First-principles data

Fe4Ce2Rb2O9 in Cmmm, orthorhombic by HSE -> size of the largest magnetic moment inside any iron atomic sphere 3.79 μ_B, size of the largest magnetic moment inside any cerium atomic sphere 0.92 μ_B
Mg3Ti4P6O24 in P-1, triclinic by HSE -> size of the largest magnetic moment inside any titanium atomic sphere 0.69 μ_B
CuNaF5 in C2/c, monoclinic by HSE -> size of the largest magnetic moment inside any copper atomic sphere 0.59 μ_B
Na3Ni5O10 in P-1 by HSE -> size of the largest magnetic moment inside any nickel atomic sphere 0.88 μ_B
Mg2V3O8 in C2/m by HSE -> size of the largest magnetic moment inside any vanadium atomic sphere 0.79 μ_B
RhCuLa2O6 in P21/m, monoclinic by HSE -> size of the largest magnetic moment inside any copper atomic sphere 0.94 μ_B, size of the largest magnetic moment inside any rhodium atomic sphere 0.52 μ_B, size of the largest magnetic moment inside any oxygen atomic sphere 0.15 μ_B
Rh3CuO6 in Cmmm, orthorhombic by HSE -> size of the largest magnetic moment inside any copper atomic sphere 0.73 μ_B, size of the largest magnetic moment inside any rhodium atomic sphere 0.27 μ_B
MnNa3Cs3Cl8 in R-3m, rhombohedral by HSE -> size of the largest magnetic moment inside any manganese atomic sphere 4.54 μ_B
Al2NiLi3O6 in P-1, triclinic by HSE -> size of the largest magnetic moment inside any nickel atomic sphere 0.88 μ_B, size of the largest magnetic moment inside any oxygen atomic sphere 0.11 μ_B
2H-TaSe2 in P63/mmc by HSE -> size of the largest magnetic moment inside any tantalum atomic sphere 0.45 μ_B
K2CuH2F8 in P21/c by HSE -> size of the largest magnetic moment inside any copper atomic sphere 0.58 μ_B, size of the largest magnetic moment inside any fluorine atomic sphere 0.16 μ_B
V5Ti3MgO16 in P1, triclinic by HSE -> size of the largest magnetic moment inside any vanadium atomic sphere 1.45 μ_B
RuCoO4 in Pnc2, orthorhombic by HSE -> size of the largest magnetic moment inside any cobalt atomic sphere 2.07 μ_B, size of the largest magnetic moment inside any ruthenium atomic sphere 1.36 μ_B
MnTaO4 in P2/c by HSE -> size of the largest magnetic moment inside any manganese atomic sphere 3.32 μ_B
SnMn5O12 in C2/m, monoclinic by HSE -> size of the largest magnetic moment inside any manganese atomic sphere 2.76 μ_B